| formula | symmetry | theory | result |
|---|---|---|---|
| orthorhombic Be₂Ga₂O₅ | C222₁, No. 20 | DFT (r2SCAN) | cell volume (36 atoms) 312.5 Å³ |
| tetragonal SrCu₂S₂ | I4/mmm, No. 139 | BLYP | cell volume 193.6 Å³; number of formula units Z 2; volume per atom 19.36 Å³ |
| tetragonal TiCoPt₂ | P4/mmm, No. 123 | DFT (r2SCAN) | cell volume (Z = 1) 56.12 Å³ |
| Mn5(AsO4)3Cl | P63/m | r2SCAN+U | cell volume 529.6 Å³; number of atoms in the cell 42; volume per atom 12.61 Å³ |
| tetragonal perovskite PbVO₃ | - | r2SCAN+U | cell volume (Z = 1) 68.50 Å³ |
| tetragonal In₄SbSe₃ | I4/mmm, No. 139 | r2SCAN+rVV10 | cell volume (16 atoms) 406.2 Å³ |
| CsHf2TiTe2 | P4/mmm | r2SCAN+rVV10 | cell volume (6 atoms) 156.8 Å³ |
| orthorhombic Ho₆Pd₂In | Immm, No. 71 | DFT (r2SCAN) | cell volume 939.6 Å³; number of formula units Z 4; volume per atom 26.10 Å³ |
| tetragonal Rb₂TcIBr₅ | I4mm, No. 107 | r2SCAN+rVV10 | cell volume 592.4 Å³; number of formula units Z 2; volume per atom 32.91 Å³ |
| cubic Fr₂TlYCl₆ | Fm3̄m, No. 225 | r2SCAN+rVV10 | cell volume 1429 Å³; number of atoms in the cell 40 |
| trigonal SnWSe₄ | P3̄m1, No. 164 | rev-vdW-DF2 | cell volume 140.1 Å³; number of formula units Z 1 |
| tetragonal V₂Ir₃In | P4/mmm, No. 123 | r2SCAN+SOC | cell volume (6 atoms) 88.14 Å³ |
| tetragonal Ba₂HgTe₂F₂ | P4̄m2, No. 115 | DFT (PBEsol) | cell volume (Z = 1) 191.2 Å³; volume per atom 27.32 Å³ |
| rhombohedral Nb₃Ru₈Al | R3m, No. 160 | SevenNet-0 (machine-learned potential) | cell volume (hexagonal axes, Z = 3) 558.1 Å³ |
| orthorhombic Ta₂W₂Mo₂C₃N₃ | Imm2, No. 44 | DFT (r2SCAN) | cell volume 251.0 Å³; number of atoms in the cell 24 |
| monoclinic BiAlO₃ | Cm, No. 8 | SevenNet-0 (machine-learned potential) | cell volume (10 atoms) 123.7 Å³ |